Simulation summary

Ca3WO6 (C2/m) was studied in G0W0+BSE, where its binding energy E_b of the lowest-energy direct exciton equals 1.383 eV, its optical gap (lowest bright exciton) equals 4.075 eV and its n_BSE(589 nm) equals 2.067.
Within HSE06+BSE, P2O3 (R3m) is found to have a binding energy E_b of the lowest-energy direct exciton of 1.594 eV, an optical gap (lowest bright exciton) of 4.066 eV and a n_BSE(589 nm) of 1.834.
As measured, unstrained Li2O (antifluorite (C1), Fm-3m) has a refractive index of 1.644 (at 589 nm). Li2O (P42/mnm) (+1.5% uniaxial strain along [100]) was studied in HSE06+BSE, where its binding energy E_b of the lowest-energy direct exciton equals 0.712 eV, its optical gap (lowest bright exciton) equals 4.498 eV and its n_BSE(589 nm) equals 1.887.
C6H16O14 (P-1) (at 4 GPa) was studied in HSE06+BSE, where its binding energy E_b of the lowest-energy direct exciton equals 1.240 eV and its n_BSE(589 nm) equals 1.672.
scheelite-type BaMoO4 (I41/a) (+0.75% biaxial strain in the (001) plane) was studied in HSE06+BSE, where its binding energy E_b of the lowest-energy direct exciton equals 2.033 eV, its optical gap (lowest bright exciton) equals 3.849 eV and its n_BSE(589 nm) equals 1.947.
Within HSE06+BSE, CaHe2TiF6 (Fm-3m) (on the lattice of CaHe2ZrF6) is found to have a binding energy E_b of the lowest-energy direct exciton of 3.844 eV, an optical gap (lowest bright exciton) of 4.233 eV and a n_BSE(589 nm) of 1.556.
ordered Sr0.5Ca0.5S (R-3m) (+3% biaxial strain in the (10-10) plane, other dimensions held) was studied in HSE06+BSE, where its binding energy E_b of the lowest-energy direct exciton equals 0.410 eV, its optical gap (lowest bright exciton) equals 3.699 eV and its n_BSE(589 nm) equals 2.337.
Within HSE06+BSE, Ba3GaO4F (I4/mcm) is found to have a binding energy E_b of the lowest-energy direct exciton of 0.581 eV and a n_BSE(589 nm) of 1.994.
Rb4AuI2Cl (P2/m) was studied in HSE06+BSE, where its binding energy E_b of the lowest-energy direct exciton equals 1.490 eV.
ordered Sn0.5Ge1.5O3 (R3) (at 0.5 GPa) was studied in HSE06+BSE (remark: doubtful: the reference from which the result counts may be unsound), where its binding energy E_b of the lowest-energy direct exciton equals 0.428 eV.
Within HSE06+BSE, LaYCu2O4 (P-3m1) (1 + 1 superlattice) (remark: doubtful) is found to have a binding energy E_b of the lowest-energy direct exciton of 0.952 eV, an optical gap (lowest bright exciton) of 3.300 eV and a n_BSE(589 nm) of 2.343.
When CH4N2S (P21/c) at ambient pressure is measured, the refractive index is 1.684 (at 589 nm, middle principal value). Within HSE06+BSE, CH4N2S (P21/c) (at 4 GPa) is found to have a binding energy E_b of the lowest-energy direct exciton of 1.791 eV and a n_BSE(589 nm) of 1.907.